DFT results

Sm4MnFe3O12 (P21/c) by HSE06 hybrid DFT → unit cell volume (Z = 2) 464.8 Å³
cubic Laves phase HfZn2 by DFT-LDA → unit cell volume 364.6 Å³, number of formula units Z 8, volume per atom 15.19 Å³
K6HgCl8 (Fm-3m) by r²SCAN+rVV10 → conventional cell volume (60 atoms) 1889 Å³
CoAg7 (I4/mmm) by GGA-PBEsol (remark: not the ground state) → conventional cell volume (16 atoms) 255.7 Å³, volume per atom 15.98 Å³
BaGa3Mg (I4mm) by HSE06 hybrid DFT → volume of the conventional unit cell 242.5 Å³, number of formula units Z 2, volume per atom 24.25 Å³
LaAu (Cmcm) by r2SCAN meta-GGA → cell volume V (8 atoms) 221.8 Å³
In2Ga2SSe5 (Cm) by r²SCAN+D3(BJ) → unit cell volume (20 atoms) 477.8 Å³
SnSi2S3O3 (P1) by PBE+D3 → cell volume (9 atoms) 171.1 Å³, volume per atom 19.01 Å³
Mg6SiGe3 (Cm) by SevenNet-l3i5 (machine-learned potential) → cell volume V 798.0 Å³, number of atoms in the cell 40
Nb36ZnGa17C18 (P-6m2) by r2SCAN meta-GGA → unit-cell volume (72 atoms) 1040 Å³, volume per atom 14.45 Å³
RhPSe (P213) by r2SCAN meta-GGA → volume of the unit cell 197.6 Å³, number of atoms in the cell 12
La3BiCu2O8 (P4mm) by r2SCAN meta-GGA → cell volume V 199.1 Å³, number of atoms in the cell 14, volume per atom 14.22 Å³
Cd4HgS2Te3 (Cm) by GGA-PBE → unit cell volume 639.8 Å³, number of formula units Z 2
Ba3MoN4 (P-421c) by r2SCAN meta-GGA → unit-cell volume 318.7 Å³, number of formula units Z 2
Sc3In2AlN6 (P3m1) by CHGNet 0.3.0+D3(BJ) (machine-learned potential) → volume of the unit cell (Z = 1) 133.5 Å³
NiAgSn2 (P21/m) by HSE06 hybrid DFT → volume of the conventional unit cell (8 atoms) 153.7 Å³
Cs2TlCl3 (Immm) by MACE-MPA-0 (machine-learned potential) → conventional cell volume 488.0 Å³, number of formula units Z 2
β-BaZn2As2 (I4/mmm) by SevenNet-l3i5 (machine-learned potential) → conventional cell volume (Z = 2) 239.4 Å³, volume per atom 23.94 Å³
TiSi3C4 (Cm) by r2SCAN meta-GGA → volume of the conventional unit cell (Z = 2) 176.3 Å³
LaMnFeSi2 (I-4m2) by PET-OMat-S (machine-learned potential) → conventional cell volume (10 atoms) 167.8 Å³, volume per atom 16.78 Å³
tantala (Ta2O5) (Pbam) by GGA-PBEsol → volume of the conventional unit cell 243.6 Å³, number of atoms in the cell 14
NaCl-type thallium(I) bromide by r2SCAN meta-GGA → volume of the conventional unit cell 298.7 Å³, number of formula units Z 4
trigonal Se (P3121) by rev-vdW-DF2 (remark: doubtful: two programs disagree under rev-vdW-DF2) → unit cell volume 77.67 Å³, number of atoms in the cell 3, volume per atom 25.89 Å³
molybdenum (Mo) (Fddd) by GGA-PBEsol → volume of the conventional unit cell (8 atoms) 124.7 Å³
NHCl4 (P-1) by r²SCAN+D4 → volume of the conventional unit cell 245.4 Å³, number of formula units Z 2
ZrWSi (Ima2) by PET-MAD-S 1.6 (machine-learned potential) → volume of the conventional unit cell (12 atoms) 198.2 Å³
Rb4CoO2F3 (Cmmm) by r2SCAN meta-GGA → cell volume V (40 atoms) 957.2 Å³, volume per atom 23.93 Å³
Ta3WC2N2 (Pmm2) by GGA-PBEsol → unit cell volume 85.64 Å³, number of atoms in the cell 8
TaMoS4 (Pm) by PBE+D3(BJ) → cell volume (Z = 1) 106.5 Å³
Li7AlNb2O10 (P1) by r2SCAN meta-GGA → volume of the conventional unit cell (20 atoms) 179.8 Å³
LiIrS2 (P63/mmc) by vdW-DF-cx → unit cell volume 134.2 Å³, number of formula units Z 2, volume per atom 16.78 Å³
Sc3SnN (Cmmm) by r2SCAN meta-GGA → cell volume 359.4 Å³, number of formula units Z 4